First-principles data

With r²SCAN, we obtain for GaB3Sb4 in Amm2 a conventional cell volume of 331.5 Å³ and a number of formula units Z of 2. Calculations on In7P4As3 in R3m with GFN1-xTB (tight binding) yield a conventional cell volume (hexagonal axes) of 1140 Å³ and a number of atoms in the cell of 42. With GGA-PBEsol, we obtain for CsH<sub>5</sub>P<sub>2</sub>O<sub>8</sub> in P-1 a conventional cell volume of 390.2 Å³ and a number of atoms in the cell of 32. Calculations on NiAuSnBi in P3m1 with GGA-PBEsol yield a conventional cell volume of 82.46 Å³ and a number of formula units Z of 1.